AlMgCe3S7 in P63, hexagonal | DFT-r2SCAN | unit cell volume (24 atoms): 543.8 Å³
U2Cr3Si in P63/mmc | DFT-PBEsol | volume of the conventional unit cell (12 atoms): 175.7 Å³
Sn4AgAu in P4/mmm, tetragonal | DFT-PBEsol | conventional cell volume: 148.9 Å³ | number of atoms in the cell: 6
Ni14IrSn in Amm2 | DFT-r2SCAN | unit cell volume (32 atoms): 366.4 Å³
Cs-I | HSEsol | unit cell volume: 230.0 Å³ | number of atoms in the cell: 2 | volume per atom: 115.0 Å³
Co2P in Fm-3m, cubic | DFT-PBEsol | cell volume V: 131.8 Å³ | number of atoms in the cell: 12
TiSi5C6 in P3m1 | PET-OMat-S (machine-learned potential) | unit cell volume (Z = 1): 131.5 Å³
Ga18CdP18S in P1, triclinic | r²SCANh | unit cell volume (Z = 1): 775.6 Å³
W2Ag2O7 in P-1, triclinic | r²SCAN+rVV10 | unit cell volume: 292.6 Å³ | number of atoms in the cell: 22 | volume per atom: 13.30 Å³
KB2F7 in C2, monoclinic | DFT-PBE | conventional cell volume: 370.2 Å³ | number of atoms in the cell: 20
Pd2Ni3Co in P2/m, monoclinic | DFT-PBEsol | unit cell volume (6 atoms): 71.62 Å³
InCuAuNi in P42/mmc, tetragonal | DFT-PBEsol | volume of the unit cell (8 atoms): 116.4 Å³ | volume per atom: 14.54 Å³